tetragonal rutile SnO₂, pressure: 3 GPa by PBEsol → change in volume -1.527 %
In₃Zr₄N₃ in P6̄m2, No. 187, spin polarization neglected by r2SCAN → density 7.38 g/cm³, cohesive energy 5.60 eV/atom, states at Fermi level 0.499 per eV per atom
LaTeCl in Pnma, No. 62 by PBE → density 5.81 g/cm³, energy above competing phases -5 meV/atom, cohesive energy 4.69 eV/atom
CoSeO4·H2O in C2/c by PBEsol+DMFT at 600 K, paramagnetic → largest instantaneous local moment along one axis by DMFT 2.90 μB, paramagnet's largest lasting local moment along one axis by DMFT 2.9 μB, gap of the paramagnet by DMFT 3.2 eV
LiMgB in P6₃/mmc, No. 194 by r2SCAN → formation energy -0.12 eV per atom
Ta₄GaC₃ in P3m1, No. 156 by r2SCAN → density 13.57 g/cm³, energy above competing phases 7 meV/atom, cohesive energy 7.84 eV/atom, states at Fermi level 0.30 per eV per atom
ScInGaN₃ in P3m1, No. 156 by PET-MAD-S 1.6+D3(BJ) (machine-learned potential) → shear modulus (Hill average) 110.3 GPa, Young's modulus (Hill average) 284.3 GPa, elastic constant C11 403.1 GPa, elastic constant C12 160.8 GPa, elastic constant C13 113.0 GPa, elastic constant C33 436.5 GPa
KBiP2Se6 in P21 by PBE+D3 → density 4.96 g/cm³
La₂C in R3̄m, No. 166 by LDA (VWN) → density of states within about 0.2 eV of the Fermi level 0.707 states/eV per atom, mean Fermi velocity 3.991 10⁵ m/s
Ag₃SI in Pmc2₁, No. 26 by rev-vdW-DF2 → density 6.99 g/cm³, energy above competing phases 33 meV/atom [experimental value: Ag3SI (β, Pm-3m): density 6.86 g/cm³ (single crystal, measured density)]
TiVSb in P6₃/mmc, No. 194 by PBE → volume 17.2 Å³ per atom
TiCd in P4/nmm, No. 129, (001) biaxial strain, ε = +2% by vdW-DF-C09 (remark: doubtful) → energy relative to the unstrained cell 6.416 meV/atom
LiBaRhF₆ in P312, No. 149 by r2SCAN → static dielectric constant 7.5
Ga₂O₃ in P2₁, No. 4 by r2SCAN → static dielectric constant 13.3 [experimental value: Ga2O3 (β, monoclinic, C2/m): static permittivity 10]
AlSb grown at 900 °C (anion share 0) with Ge at a doping level of 10^20.7 cm⁻³ by HSE (33% exact exchange) defect energies in mass action (remark: in holes, at the solubility limit) → log10 of the doping limit per cm³ 19.94
FeReVO₆ in P4₂nm, No. 102 by PBE+U → lattice constant a 4.711 Å, lattice constant c 9.129 Å